Computed values

Sr2CaBr6 [Pbcn] by r2SCAN+rVV10 => unit cell volume (Z = 4) 1266 Å³
Hf3ZrN4 [Pm-3m] by PET-OMat-S (machine-learned potential) => unit cell volume 94.14 Å³, number of formula units Z 1
Al2PTaO8 [Cmmm] by SevenNet-l3i5 (machine-learned potential) => unit-cell volume (24 atoms) 225.1 Å³
Mo2Cr3Si [P63/mmc] by r²SCAN => volume of the unit cell (Z = 2) 154.0 Å³